First-principles data

1. (110) TlHgAsS<sub>3</sub> surface in #64, Tl termination above S and 2 S, from the bulk band edges: r²SCAN+rVV10 surface electron affinity χ 4.02 eV
2. BiZnInF<sub>6</sub> in #149: r²SCAN K<sub>0</sub> 29 GPa
3. Ag<sub>3</sub>Au<sub>2</sub>Zn<sub>4</sub> in #12: r²SCAN ε<sub>2</sub>^inter(0.5 eV) 78, ε<sub>2</sub>^inter(0.75 eV) 31, ε<sub>2</sub>^inter(1 eV) 12, ε<sub>2</sub>^inter(1.25 eV) 5.9, ε<sub>2</sub>^inter(1.5 eV) 3.3, ε<sub>2</sub>^inter(2 eV) 1.4
4. Ca<sub>2</sub>NiNb<sub>2</sub>O<sub>8</sub> in #15: r²SCAN+U hull distance 114 meV atom⁻¹, crystal density 4.80 g/cm³